crystal	symmetry	method	result
ScHfAg4	P4/mmm	HSE06	cell volume (6 atoms) 112.1 Å³
NbInO₃	P4mm, no. 99	r²SCAN+rVV10	volume of the conventional unit cell 72.90 Å³; number of atoms in the cell 5; volume per atom 14.58 Å³
RuMo₃Nb₄	Pmmm, no. 47	MACE-MPA-0 (machine-learned potential)	volume of the unit cell (8 atoms) 133.4 Å³; volume per atom 16.68 Å³
antiperovskite AlTi₃C	-	TPSS	cell volume 72.33 Å³; number of atoms in the cell 5; volume per atom 14.47 Å³
AlGa₃NAs₃	Cm, no. 8	GFN1-xTB (tight binding)	volume of the conventional unit cell 325.1 Å³; number of formula units Z 2; volume per atom 20.32 Å³
Tm₄BS₃	R3̄m, no. 166	r²SCAN	conventional cell volume (hexagonal axes, Z = 3) 471.6 Å³
FeNaO₂	C2/m, no. 12	MACE-MPA-0 (machine-learned potential)	conventional cell volume (Z = 2) 90.22 Å³
Ga₃Zn₄AuLa₂	P4̄m2, no. 115	r²SCAN	conventional cell volume (10 atoms) 197.6 Å³